When the Mg(In) defect in ordered In0.5Al0.5N (Pna21) is calculated with r²SCAN with HSE06 band edges (remark: further charges may be stable), the (-/0) thermodynamic transition level above the valence band edge is 0.64 eV and the (-/0) thermodynamic transition level below the conduction band edge is 2.14 eV. When the Mg(In) defect in HgInAsSe (R3m) is calculated with HSE, the (-/0) thermodynamic transition level above the valence band edge is 0.02 eV and the (-/0) thermodynamic transition level below the conduction band edge is 0.18 eV. When N on S's site in rock-salt SrS (Fm-3m) is calculated with HSE, the (+/2+) thermodynamic transition level above the valence band edge is 0.86 eV, the (+/2+) thermodynamic transition level below the conduction band edge is 2.59 eV, the (0/+) thermodynamic transition level above the valence band edge is 0.89 eV, the (0/+) thermodynamic transition level below the conduction band edge is 2.56 eV, the (-/0) thermodynamic transition level above the valence band edge is 1.89 eV and the (-/0) thermodynamic transition level below the conduction band edge is 1.55 eV. When the S(P)–H(i) pair in zinc-blende GaP (F-43m) is calculated with r²SCAN, the (0/2+) thermodynamic transition level above the valence band edge is 0.36 eV.